Simulation summary

## FeSi-type TcSi
the RPA on formation and cohesion (on r2SCAN's orbitals) results
formation energy by the RPA: -0.47 eV per atom
cohesive energy by the RPA: 6.17 eV per atom

## Al11O15N in P1, for T = 300 K
r2SCAN results
lattice thermal conductivity within one 100 nm grain (a): 13 W/(m K)
lattice thermal conductivity within one 100 nm grain (b): 14 W/(m K)
lattice thermal conductivity within one 100 nm grain (c): 12 W/(m K)

## LiBa2TiO6 in Fm-3m, lattice parameters set to LiBa2RuO6 values
r2SCAN+SOC results
net moment: 0.3 μB per atom

## Y2RhAuGa4 in Amm2
r2SCAN results
colour CIELAB (L*): 77
colour CIELAB (a*): 1
colour CIELAB (b*): 4
colour CIELAB (C*): 5

## β-BiI in C2/m
r2SCAN+rVV10 results
rms displacement at 298 K (Bi, a): 0.152 Å
rms displacement at 298 K (Bi, b): 0.131 Å
rms displacement at 298 K (Bi, c): 0.141 Å
rms displacement at 298 K (I, a): 0.146 Å
rms displacement at 298 K (I, b): 0.133 Å
rms displacement at 298 K (I, c): 0.198 Å

## Fe2NiB2 in P2/m
HSE03 results
calculated band gap: 0.0 eV

## Ba8IrPt2Au in Cmmm
r2SCAN results
states at the Fermi level per eV per atom of its element (Ba 5d): 0.32
states at the Fermi level per eV per atom of its element (Ir 5d): 0.088
states at the Fermi level per eV per atom of its element (Pt 5d): 0.033
states at the Fermi level per eV per atom of its element (Au 5d): 0.010

## K2U7O22 in Pbam
r2SCAN shifted to the HSE06 gap results
refractive index at long wavelengths: 2.01
electronic permittivity: 4.04
refractive index at 589 nm: 2.07
birefringence at long wavelengths: 0.051
birefringence at 589 nm: 0.048
Abbe number: 21

## AgCr2O6 in P-1
r2SCAN+U shifted to the HSE06 gap results
refractive index at long wavelengths: 2.40
electronic permittivity: 5.76
refractive index at 589 nm: 2.80
birefringence at long wavelengths: 0.380
birefringence at 589 nm: 0.679
onset of direct absorption at 1 per μm: 1.93 eV

## Zr4Sb2AsP in P-3m1
r2SCAN results
mean Bader basin volume (Zr): 15.0 Å³
mean Bader basin volume (Sb): 32.1 Å³
mean Bader basin volume (As): 26.1 Å³
mean Bader basin volume (P): 24.4 Å³

## ZrTaGe2Sb2 in P4mm
r2SCAN results
shear modulus: 82.3 GPa
Young's modulus: 201 GPa
Poisson ratio: 0.22
density: 9.12 g/cm³
hydrostatic bulk modulus: 120 GPa
universal anisotropy index: 0.16

## BaLa7Mg5Nb3O24 in P1
r2SCAN shifted to the HSE06 gap results
refractive index at 589 nm (at 30° from a): 2.11
refractive index at 589 nm (nearly perpendicular to the ac plane): 2.12
refractive index at 589 nm (at 31° from c): 2.16

## Ba2Pt4CuSn3 in P-4m2
r2SCAN results
plasma frequency: 4.32 eV
rms Fermi velocity: 5.81 ×10⁵ m/s
resistivity times mean free path: 15.6 ×10⁻¹⁶ Ω m²
lowest plasma frequency: 3.04 eV
highest plasma frequency: 4.83 eV
resistivity times mean free path along best axis: 12.4 ×10⁻¹⁶ Ω m²

## LaCoAl5 in P4/mmm, under 6 GPa
PBEsol results
lowest optical phonon at the zone centre (negative if imaginary): 152.0 cm⁻¹

## CsWCl6 in C2/c
r2SCAN+U+rVV10 results
mean electron mass: 5.00 electron masses

## InF3 in R-3c
r2SCAN results
electronic permittivity: 2.23
ionic permittivity: 3.83
refractive index: 1.49
birefringence: 0.016
reflectance below the gap: 0.039
electronic polarisability: 4.09 Å³ per formula unit
lab value: refractive index = 1.453 (at 589 nm, only one index listed)